Computed values

PET-OMAD-S (machine-learned potential) run on monoclinic TaNbO₅ in P2₁/m finished: unit cell volume (14 atoms) = 193.7 Å³, volume per atom = 13.83 Å³
r2SCAN+U run on Ni2MnBr6 in P-31m finished: unit cell volume = 237.2 Å³, number of formula units Z = 1
r²SCAN run on NbAl2 in Cmcm finished: unit cell volume = 195.5 Å³, number of formula units Z = 4
r²SCAN run on orthorhombic VRu₂Rh₅ in Fmm2 finished: unit cell volume = 433.0 Å³, number of atoms in the cell = 32
TM run on tetragonal NbW₂Mo₅ in I4/mmm finished: unit cell volume (Z = 2) = 254.0 Å³, volume per atom = 15.87 Å³
r²SCAN run on rhombohedral Ni₂Fe₂Co₃ in R3m finished: unit cell volume (hexagonal axes, Z = 3) = 231.4 Å³, volume per atom = 11.02 Å³
SG4 run on rhombohedral MgHgSe₂ in R-3m finished: unit cell volume (hexagonal axes) = 334.0 Å³, number of formula units Z = 3
r²SCAN run on CaEuAs2 in P-6m2 finished: unit cell volume = 108.8 Å³, number of atoms in the cell = 4
GGA-PBE run on hexagonal SrNi₃Ge₂ in P6₃/mmc finished: unit cell volume = 202.6 Å³, number of atoms in the cell = 12
r2SCAN+rVV10 run on cubic lanthanum bismuthide in Fm-3m finished: unit cell volume = 290.9 Å³, number of atoms in the cell = 8, volume per atom = 36.36 Å³
r2SCAN+U run on rhombohedral CoFe₃O₆ in R3 finished: unit cell volume (hexagonal axes) = 293.1 Å³, number of atoms in the cell = 30
MACE-MPA-0 (machine-learned potential) run on orthorhombic Ti₂NiAl₃ in Pmm2 finished: unit cell volume = 179.3 Å³, number of atoms in the cell = 12
GGA-PBEsol run on tetragonal ordered Hf₀.₅Ti₀.₅Pd₂ in P4/mmm finished: unit cell volume (6 atoms) = 94.19 Å³
optB88-vdW run on rhombohedral La₄Zn₃ in R-3 finished: unit cell volume (hexagonal axes) = 1146 Å³, number of formula units Z = 6, volume per atom = 27.28 Å³
MS2 run on cubic AuSn₂ in Fm-3m finished: unit cell volume = 294.5 Å³, number of atoms in the cell = 12, volume per atom = 24.54 Å³
r2SCAN+U run on cubic KBaCoF₆ in F-43m finished: unit cell volume (36 atoms) = 515.5 Å³, volume per atom = 14.32 Å³